First-principles data

crystal; symmetry; system; functional; Curie temperature from linear response [K]
CrRh5; Cmmm; transition: Curie; r2SCAN linear response, Monte Carlo; 594